Calculated properties

formula  space group  method  mixing energy relative to ZrSn$_{3}$S$_{8}$ and HfSn$_{3}$S$_{8}$ in the P3m1 structure [meV per atom]
HfZrSn$_{6}$S$_{16}$  Cm, No. 8  rev-vdW-DF2  0.050